Calculated properties

With r²SCAN+rVV10, we obtain for the 237Np Mössbauer spectrum of Np1 S4 Sn2 [Cmmm, No. 65] an isomer shift against NpAl2 (Np) of -3 mm/s.